Task: estimate the r2SCAN+rVV10 result for orthorhombic LaInO3(100)/orthorhombic BaTiO3(010).
Answer: work of separation 2.56 J/m², shortest interfacial contact distance 2.04 Å and interfacial dipole shift -0.0897 eV

Q: What does r2SCAN+rVV10 give for L21 Fe2MnGa [Fm-3m] (remark: not the ground state)?
A: The near-Fermi-level density of states (DOS, window half-width ≈ 0.2 eV) is 0.854 states/eV per atom, the mean magnitude of the group velocity on the Fermi surface is 2.825 10⁵ m/s, the spin polarisation near the Fermi level is -43.82 % and the maximum atom-resolved spin moment is 2.754 Bohr magnetons.

Task: estimate the r2SCAN shifted to the HSE06 gap result for CuV3O8 [P-1].
Answer: refractive index extrapolated to infinite wavelength 2.30, high-frequency relative permittivity 5.27, n at 589 nm 2.50, long-wavelength Δn 0.201, 589 nm birefringence 0.299 and absorption threshold for vertical transitions at α = 1 μm⁻¹ 2.59 eV

Q: What does r2SCAN+SOC give for 3R delafossite YCuO2 (+2% (11-20) biaxial strain)?
A: The volume per atom is 15.7 Å3/atom.

Q: What does DFT (PBEsol) give for Sn5Te6 [C2/m] (temperature: 300) (remark: without scattering by electrons; metallic, and in good metals electrons carry most of the heat; the lattice part leaves out scattering by electrons, so may be too high)?
A: The largest principal value of the PBEsol BTE lattice thermal conductivity tensor at room temperature is 2.10 W/m·K, the κl,avg (300 K, isotopically pure, BTE, PBEsol) is 1.50 W/m·K, the a-axis lattice thermal conductivity at room temperature (BTE, PBEsol) is 1.71 W/m·K, the κph,b (300 K, PBEsol BTE) is 1.27 W/m·K and the κL along the c axis at room temperature from the phonon BTE with PBEsol is 1.81 W/m·K.

Q: What does PET-OMAD-S (machine-learned potential) give for LaCaCu2Ga2 [P-3m1] (remark: doubtful: it relaxed to a cell whose proportions differ from the given one's by over 8%)?
A: The volume per atom is 20.3 Å3/atom.

Q: What does r2SCAN meta-GGA give for HfRuC [P-62m]?
A: The imaginary part of the interband dielectric function at 0.5 eV is 21, the imaginary part of the interband dielectric function at 0.75 eV is 12, the imaginary part of the interband dielectric function at 1 eV is 17, the imaginary part of the interband dielectric function at 1.25 eV is 12, the imaginary part of the interband dielectric function at 1.5 eV is 13 and the imaginary part of the interband dielectric function at 2 eV is 17.

Q: What does r2SCAN with HSE06 band edges give for a native oxygen interstitial in La2ZnPdO6 [P2_1/c] (atomic chemical potentials pinned by the products of host decomposition) (remark: further charges may be stable)?
A: The formation energy E_f of the defect with charge 0 for a Fermi level at the top of the valence band is 2.67 eV, the formation energy E_f of the defect with charge -1 for a Fermi level at the top of the valence band is 5.83 eV and the formation energy E_f of the defect with charge -2 for a Fermi level at the top of the valence band is 8.49 eV.

Q: What does r2SCAN+rVV10 give for BaBi2S4 [Cmcm]?
A: The formation energy relative to the convex hull is 32 meV atom⁻¹, the cohesion energy is 3.86 eV atom⁻¹, the density ρ is 5.96 g/cm^3 and the E_form (SOC) is -0.953 eV atom⁻¹.

Q: What does PET-OMat-S (machine-learned potential) give for SrScTe3 [C2/m]?
A: The E_form is -1.22 eV atom⁻¹.

Task: estimate the r2SCAN meta-GGA result for Y2IrPd3Ge4 [P4mm].
Answer: real relative permittivity (n² − k²) at 633 nm -6.4 and ε2 at 633 nm 11

Q: What does a dielectric-dependent hybrid+SOC give for the PbZrxTi1−xO3 (x = 0.25)/NaxAg1−xTaO3 (x = 0.5) heterojunction, pseudomorphic on PbZr0.25Ti0.75O3(001)?
A: The band offset VBM(PbZr0.25Ti0.75O3) − VBM(Na0.5Ag0.5TaO3) is 0.639 eV, the theoretical band gap of PbZr0.25Ti0.75O3 is 2.483 eV and the theoretical band gap of Na0.5Ag0.5TaO3 is 3.546 eV.

Q: What does HSE06 hybrid DFT give for RuAgCu2(11-20) [P3m1] (4.0-Å-thick slab) (remark: doubtful)?
A: The work function Φ is 4.23 eV.

Task: estimate the r2SCAN meta-GGA result for Pd3ScS4 [Pm-3n].
Answer: real relative permittivity (n² − k²) at 633 nm 13 and ε2 at 633 nm 11

Task: estimate the r2SCAN+rVV10 result for hexagonal BeO(11-20)/cubic BaS(100).
Answer: work of separation 0.586 J/m², shortest interfacial contact distance 2.34 Å and interfacial dipole shift 1.06 eV

Q: What does r2SCAN+rVV10 give for LiBNH5 [Pbca]?
A: The E_form is -0.45 eV atom⁻¹.